{"formula": "B6 Co2 Hf1 Ti1", "sg": "C2/m, monoclinic", "xc": "DFT (PBEsol)", "volume of the conventional unit cell (40 atoms) [Å³]": 341.2}